Calculated properties

| crystal | space group | theory | bulk modulus [GPa] |
|---|---|---|---|
| CsCl-type ScRu | - | AM05 | 155 |
| tetragonal GdRu$_{4}$Sn$_{4}$Sb$_{2}$ | No. 121 | r²SCAN | 132 |